When BaCu3 in R-3m (lattice fixed to that of BaPt3) is calculated with r2SCAN, the electron-phonon resistivity at 300 K is 24.6 uOhm cm.
When Sr3(AsO4)2 in R-3m is calculated with r2SCAN, the dE_g/dP is 65.3 meV/GPa, the calculated volume deformation potential of the band gap aV is -5.91 eV, the calculated dE_g^dir/d ln V is -4.88 eV and the bulk modulus is 90.5 GPa.
When Na4BaHg3F12 in Im-3 is calculated with r2SCAN, the ΔEf is -2.52 eV per atom.
We ran HSE06 on Ga2P3O9F3 in P6_3/m and found that its calculated bandgap energy is 7.16 eV.
We ran r²SCAN+U on tavorite-type Fe(SO4)F in C2/c (for T = 300 K) and found that its CV is 2.35 MJ/(m³ K).
We ran r²SCAN+rVV10 on Sn6Se5S in C2/m and found that its average volume per atom is 26.4 Å3/atom.
We ran r²SCAN+rVV10 and r²SCAN on LiBrO4·3H2O in P6_3mc and found that its piezoelectric stress coefficient e33 maximized over crystal orientation is 0.13 C m⁻², its max. longitudinal piezo coefficient d is 3.7 pC/N, its maximum shear piezoelectric coefficient d is 2.9 pC/N, its magnitude of dh is 4.0 pC/N, its effective g33 along the optimum direction is 77.9 mV m/N and its max. thickness-mode k² is 1.1 %.
When Na5ReN4 in Pmmn is calculated with r²SCAN shifted to the HSE06 gap, the static refractive index n(0) is 2.03, the electronic part of the relative permittivity (εel) is 4.13, the RI at 589 nm is 2.13, the long-wavelength Δn is 0.078, the double refraction for 589 nm light is 0.096 and the Vd is 13.
When GdYbCd2 in Fm-3m is calculated with r2SCAN, the calculated Eg^SOC is 0.00 eV.
When BeO in P63/m (at 300 K) is calculated with r2SCAN, the frequency at 50% cumulative lattice thermal conductivity is 152 cm^-1 and the frequency at 90% cumulative lattice thermal conductivity is 346 cm^-1.
When NaTi8O13 in P1 is calculated with HSE06, the max abs(m) in Ti atomic spheres is 0.66 Bohr magnetons.
When Sr2Pd6P in C2/m is calculated with r2SCAN, the Sr-4d N(EF) per eV per Sr atom is 0.28, the Pd-4d N(EF) per eV per Pd atom is 0.31 and the P-3p N(EF) per eV per P atom is 0.79.
When InAlS3 in Cmc2_1 is calculated with r²SCAN+rVV10, the exfoliation energy normalised by in-plane area is 16.0 meV/Å^2, the exfoliation energy per atom is 37 meV per atom, the IE (monolayer) is 7.24 eV, the monolayer electron affinity χ is 4.45 eV and the monolayer thickness t (top to bottom atomic plane) is 7.12 Å.
When KRb3Li4Te4 in Pmm2 is calculated with PBEsol, the energy relative to the ordered I4mm structure is -0.223 meV per atom.
In the lab, MnS2 (Pa-3) shows an ordered moment of 5 μB (for Mn, 4.2 K). We ran vdW-DF-cx on MnS2 in Fmm2 and found that its density of electronic states g(E) within roughly 0.2 eV on either side of the Fermi level is 0.544 states/eV per atom, its mean magnitude of the group velocity on the Fermi surface is 2.669 10⁵ m/s, its spin polarisation of the electronic states near the Fermi level is 88.35 % and its largest atomic spin magnetic moment is 1.186 Bohr magnetons.
When CaGa in Cmcm is calculated with r2SCAN, the λe-ph is 0.59, the partial λ of the lowest three phonon branches relative to λ_tot is 67 %, the critical temperature for superconductivity is 1.0 K, the anisotropic superconducting transition temperature is 1.9 K, the Tc (McMillan) is 1.3 K and the Allen–Dynes Tc is 1.3 K.